Computed values

Crystal & Symmetry & Case & Functional & Remark & Result \\
\hline
MnRu$_{2}$PtNi$_{4}$ & No. 123 & - & vdW-DF-cx & - & N(E) within ~0.2 eV of E$_{F}$ 1.481 states/eV per atom; spin polarisation in the vicinity of the Fermi level 14.30 %; maximum local spin moment 2.493 μ_B \\
Pb$_{7}$Sn$_{3}$ & No. 12 & +2% (001) biaxial strain, out-of-plane dimension fixed & HSE & - & N(E) within ~0.2 eV of E$_{F}$ 0.460 states/eV per atom; average in-plane stress (tensile positive) 2.004 GPa \\
WAl$_{8}$ & No. 139 & ε$_{biax}$ = +1% in the (001) plane & r²SCAN & - & N(E) within ~0.2 eV of E$_{F}$ 0.454 states/eV per atom; total energy per atom referenced to zero strain 1.706 meV atom⁻¹; average in-plane stress (tensile positive) 1.696 GPa \\
Ni$_{5}$AsTe$_{2}$ & No. 139 & - & vdW-DF-cx & - & N(E) within ~0.2 eV of E$_{F}$ 0.727 states/eV per atom \\
Ta$_{3}$W$_{2}$Mo & - & (100)-oriented film, ~8 Å thick, indexed on the ordered crystal's axes, outermost W replaced by Nb & HSE & - & N(E) within ~0.2 eV of E$_{F}$ 0.740 states/eV per atom \\
PtAl & No. 59 & - & GGA-PBEsol & - & N(E) within ~0.2 eV of E$_{F}$ 0.403 states/eV per atom; average Fermi velocity 6.310 10⁵ m/s \\
TaNbSn & I4mm & - & LDA & - & N(E) within ~0.2 eV of E$_{F}$ 0.483 states/eV per atom; average Fermi velocity 4.461 10⁵ m/s \\
LaRhNiSnSb & No. 129 & - & HSE & doubtful & N(E) within ~0.2 eV of E$_{F}$ 0.461 states/eV per atom \\
Mg$_{4}$AuIn & No. 97 & - & AM05+SOC & - & N(E) within ~0.2 eV of E$_{F}$ 0.367 states/eV per atom \\
Zr$_{2}$CuAl & No. 123 & - & r²SCAN & - & N(E) within ~0.2 eV of E$_{F}$ 0.572 states/eV per atom; average Fermi velocity 3.904 10⁵ m/s; Voigt–Reuss–Hill shear modulus 47.67 GPa; modulus of elasticity (Hill average) 125.6 GPa; elastic modulus C$_{11}$ 152.5 GPa; elastic modulus C$_{12}$ 82.36 GPa \\
SmAg2Zn & R-3m, #166 & - & r²SCAN & - & N(E) within ~0.2 eV of E$_{F}$ 2.120 states/eV per atom; average Fermi velocity 1.661 10⁵ m/s; spin polarisation in the vicinity of the Fermi level 81.85 %; maximum local spin moment 5.679 μ_B; relative energy vs. the C2/c polymorph 61.06 meV atom⁻¹ \\
HfZrI$_{4}$Cl$_{2}$ & No. 5 & ε$_{biax}$ = -2% in the (001) plane & r²SCAN+D3(BJ) & doubtful & N(E) within ~0.2 eV of E$_{F}$ 0.336 states/eV per atom \\